Simulation summary

BaCuSn2Se4 (space group Cmcm)
functional: r2SCAN+rVV10
5d-projected local density of states at the Fermi level per eV per barium atom: 0.15
3d-projected local density of states at the Fermi level per eV per copper atom: 0.18
5s-projected local density of states at the Fermi level per eV per tin atom: 0.30
5p-projected local density of states at the Fermi level per eV per tin atom: 0.081
4p-projected local density of states at the Fermi level per eV per selenium atom: 0.29

CeZnIn (space group P63/mmc, #194)
functional: r2SCAN meta-GGA
5d-projected local density of states at the Fermi level per eV per cerium atom: 0.53
4f-projected local density of states at the Fermi level per eV per cerium atom: 0.24
3d-projected local density of states at the Fermi level per eV per zinc atom: 0.008
5s-projected local density of states at the Fermi level per eV per indium atom: 0.004
5p-projected local density of states at the Fermi level per eV per indium atom: 0.29

SrNiCuIn (space group R3m, #160)
functional: r2SCAN meta-GGA
4d-projected local density of states at the Fermi level per eV per strontium atom: 0.32
3d-projected local density of states at the Fermi level per eV per nickel atom: 0.58
3d-projected local density of states at the Fermi level per eV per copper atom: 0.10
5s-projected local density of states at the Fermi level per eV per indium atom: 0.039
5p-projected local density of states at the Fermi level per eV per indium atom: 0.64

Ti2NbGa3 (space group Cmmm)
functional: r2SCAN meta-GGA
3d-projected local density of states at the Fermi level per eV per titanium atom: 0.93
4d-projected local density of states at the Fermi level per eV per niobium atom: 0.60
4s-projected local density of states at the Fermi level per eV per gallium atom: 0.022
4p-projected local density of states at the Fermi level per eV per gallium atom: 0.12

Sb4As3Se (space group Pm, #6)
functional: r2SCAN+rVV10
5s-projected local density of states at the Fermi level per eV per antimony atom: 0.021
5p-projected local density of states at the Fermi level per eV per antimony atom: 0.47
4s-projected local density of states at the Fermi level per eV per arsenic atom: 0.056
4p-projected local density of states at the Fermi level per eV per arsenic atom: 0.12
4p-projected local density of states at the Fermi level per eV per selenium atom: 0.22

RhPd2Zn3Ga3 (space group P-62m, #189)
functional: r2SCAN meta-GGA
4d-projected local density of states at the Fermi level per eV per rhodium atom: 0.65
4d-projected local density of states at the Fermi level per eV per palladium atom: 0.34
3d-projected local density of states at the Fermi level per eV per zinc atom: 0.012
4s-projected local density of states at the Fermi level per eV per gallium atom: 0.11
4p-projected local density of states at the Fermi level per eV per gallium atom: 0.44

Th3In5 (space group Cmcm, #63)
functional: r2SCAN meta-GGA
6d-projected local density of states at the Fermi level per eV per thorium atom: 0.62
5f-projected local density of states at the Fermi level per eV per thorium atom: 0.21
5s-projected local density of states at the Fermi level per eV per indium atom: 0.023
5p-projected local density of states at the Fermi level per eV per indium atom: 0.22

LaY3In2 (space group Pmc21, #26)
functional: r2SCAN meta-GGA
5d-projected local density of states at the Fermi level per eV per lanthanum atom: 0.95
4f-projected local density of states at the Fermi level per eV per lanthanum atom: 0.12
4d-projected local density of states at the Fermi level per eV per yttrium atom: 0.90
5s-projected local density of states at the Fermi level per eV per indium atom: 0.014
5p-projected local density of states at the Fermi level per eV per indium atom: 0.24

Ba3Ni(CN)3 (space group P63/m, #176)
functional: r2SCAN meta-GGA
5d-projected local density of states at the Fermi level per eV per barium atom: 0.40
3d-projected local density of states at the Fermi level per eV per nickel atom: 0.20
2p-projected local density of states at the Fermi level per eV per carbon atom: 0.096
2p-projected local density of states at the Fermi level per eV per nitrogen atom: 0.035

Ba2MgGa3 (space group Cm, #8)
functional: r2SCAN meta-GGA
5d-projected local density of states at the Fermi level per eV per barium atom: 0.57
4s-projected local density of states at the Fermi level per eV per gallium atom: 0.024
4p-projected local density of states at the Fermi level per eV per gallium atom: 0.61

Sr6CaY2Cu6Ga3O21 (space group Cc, #9)
functional: r2SCAN meta-GGA
4d-projected local density of states at the Fermi level per eV per strontium atom: 0.002
3d-projected local density of states at the Fermi level per eV per calcium atom: 0.003
4d-projected local density of states at the Fermi level per eV per yttrium atom: 0.006
3d-projected local density of states at the Fermi level per eV per copper atom: 0.25
4s-projected local density of states at the Fermi level per eV per gallium atom: 0.00
4p-projected local density of states at the Fermi level per eV per gallium atom: 0.001

BaAg6In12 (space group R-3m, #166)
functional: r2SCAN meta-GGA
5d-projected local density of states at the Fermi level per eV per barium atom: 0.35
4d-projected local density of states at the Fermi level per eV per silver atom: 0.059
5s-projected local density of states at the Fermi level per eV per indium atom: 0.13
5p-projected local density of states at the Fermi level per eV per indium atom: 0.35

Tl3Pu2O7 (space group Cmmm, #65)
functional: r2SCAN+rVV10
6s-projected local density of states at the Fermi level per eV per thallium atom: 0.005
6p-projected local density of states at the Fermi level per eV per thallium atom: 0.007
6d-projected local density of states at the Fermi level per eV per plutonium atom: 0.028
5f-projected local density of states at the Fermi level per eV per plutonium atom: 1.21
2p-projected local density of states at the Fermi level per eV per oxygen atom: 0.14

NiPd2S2 (space group Ibam, #72)
functional: r2SCAN meta-GGA
3d-projected local density of states at the Fermi level per eV per nickel atom: 0.86
4d-projected local density of states at the Fermi level per eV per palladium atom: 0.51
3p-projected local density of states at the Fermi level per eV per sulfur atom: 0.53

La2PdAu3 (space group Pmm2)
functional: r2SCAN meta-GGA
5d-projected local density of states at the Fermi level per eV per lanthanum atom: 1.02
4f-projected local density of states at the Fermi level per eV per lanthanum atom: 0.12
4d-projected local density of states at the Fermi level per eV per palladium atom: 0.14
5d-projected local density of states at the Fermi level per eV per gold atom: 0.058

CaPt4Si12 (space group Im-3, #204)
functional: r2SCAN meta-GGA
3d-projected local density of states at the Fermi level per eV per calcium atom: 0.24
5d-projected local density of states at the Fermi level per eV per platinum atom: 0.14
3p-projected local density of states at the Fermi level per eV per silicon atom: 0.57

YBe13 (space group Fm-3c)
functional: r2SCAN meta-GGA
4d-projected local density of states at the Fermi level per eV per yttrium atom: 0.59

Ca2Rh3Sn5 (space group Cmc21, #36)
functional: r2SCAN meta-GGA
3d-projected local density of states at the Fermi level per eV per calcium atom: 0.37
4d-projected local density of states at the Fermi level per eV per rhodium atom: 0.57
5s-projected local density of states at the Fermi level per eV per tin atom: 0.071
5p-projected local density of states at the Fermi level per eV per tin atom: 0.44

Y3PN5 (space group I4/mcm, #140)
functional: r2SCAN meta-GGA
4d-projected local density of states at the Fermi level per eV per yttrium atom: 0.11
3p-projected local density of states at the Fermi level per eV per phosphorus atom: 0.012
2p-projected local density of states at the Fermi level per eV per nitrogen atom: 0.64

Hf2Ir3Pt3 (space group Pmmm, #47)
functional: r2SCAN meta-GGA
5d-projected local density of states at the Fermi level per eV per hafnium atom: 0.12
5d-projected local density of states at the Fermi level per eV per iridium atom: 0.70
5d-projected local density of states at the Fermi level per eV per platinum atom: 0.42

LaCeRu2Sn2 (space group Cm, #8)
functional: r2SCAN meta-GGA
5p-projected local density of states at the Fermi level per eV per tin atom: 0.24

NiRhZnGe (space group I-4m2)
functional: r2SCAN meta-GGA
3d-projected local density of states at the Fermi level per eV per nickel atom: 0.44
4d-projected local density of states at the Fermi level per eV per rhodium atom: 0.40
3d-projected local density of states at the Fermi level per eV per zinc atom: 0.011
4s-projected local density of states at the Fermi level per eV per germanium atom: 0.079
4p-projected local density of states at the Fermi level per eV per germanium atom: 0.29

Ta2Ni2Pt (space group P4/mbm)
functional: r2SCAN meta-GGA
5d-projected local density of states at the Fermi level per eV per tantalum atom: 0.70
3d-projected local density of states at the Fermi level per eV per nickel atom: 0.36
5d-projected local density of states at the Fermi level per eV per platinum atom: 0.22

La2PdPt3Al4 (space group P-4m2)
functional: r2SCAN meta-GGA
5d-projected local density of states at the Fermi level per eV per lanthanum atom: 1.03
4f-projected local density of states at the Fermi level per eV per lanthanum atom: 0.11
4d-projected local density of states at the Fermi level per eV per palladium atom: 0.28
5d-projected local density of states at the Fermi level per eV per platinum atom: 0.29
3p-projected local density of states at the Fermi level per eV per aluminum atom: 0.70

Sc4RhBi (space group P21/m, #11)
functional: r2SCAN meta-GGA
3d-projected local density of states at the Fermi level per eV per scandium atom: 0.75
4d-projected local density of states at the Fermi level per eV per rhodium atom: 0.21
6s-projected local density of states at the Fermi level per eV per bismuth atom: 0.015
6p-projected local density of states at the Fermi level per eV per bismuth atom: 0.098

MnRu5Ga4 (space group P4/mmm, #123)
functional: r2SCAN meta-GGA
3d-projected local density of states at the Fermi level per eV per manganese atom: 0.29
4d-projected local density of states at the Fermi level per eV per ruthenium atom: 1.07
4s-projected local density of states at the Fermi level per eV per gallium atom: 0.007
4p-projected local density of states at the Fermi level per eV per gallium atom: 0.12

Ta3Mo (space group P4/nmm, #129)
functional: r2SCAN meta-GGA
5d-projected local density of states at the Fermi level per eV per tantalum atom: 0.88
4d-projected local density of states at the Fermi level per eV per molybdenum atom: 1.07

LaZn7 (space group Immm, #71)
functional: r2SCAN meta-GGA
5d-projected local density of states at the Fermi level per eV per lanthanum atom: 0.84
4f-projected local density of states at the Fermi level per eV per lanthanum atom: 0.11
3d-projected local density of states at the Fermi level per eV per zinc atom: 0.006

CaZr4Pd5 (space group P4/mmm, #123)
functional: r2SCAN meta-GGA
3d-projected local density of states at the Fermi level per eV per calcium atom: 0.35
4d-projected local density of states at the Fermi level per eV per zirconium atom: 1.22
4d-projected local density of states at the Fermi level per eV per palladium atom: 0.24

Ta4FeGe3 (space group I4/mcm, #140)
functional: r2SCAN meta-GGA
5d-projected local density of states at the Fermi level per eV per tantalum atom: 0.53
3d-projected local density of states at the Fermi level per eV per iron atom: 0.62
4s-projected local density of states at the Fermi level per eV per germanium atom: 0.009
4p-projected local density of states at the Fermi level per eV per germanium atom: 0.10

Sc3C4 (space group P4/mnc, #128)
functional: r2SCAN meta-GGA
3d-projected local density of states at the Fermi level per eV per scandium atom: 0.28
2p-projected local density of states at the Fermi level per eV per carbon atom: 0.10

CaIrIn (space group P-62m, #189)
functional: r2SCAN meta-GGA
3d-projected local density of states at the Fermi level per eV per calcium atom: 0.15
5d-projected local density of states at the Fermi level per eV per iridium atom: 0.42
5s-projected local density of states at the Fermi level per eV per indium atom: 0.075
5p-projected local density of states at the Fermi level per eV per indium atom: 0.36